DFT results

- chalcopyrite ZnGeAs2 (space group I-42d, tetragonal): r2SCAN heat capacity per unit mass at 300 K 0.325 J g⁻¹ K⁻¹
- Ca5VO6 (space group C2/m, monoclinic): r²SCAN+U heat capacity per unit mass at 300 K 0.730 J g⁻¹ K⁻¹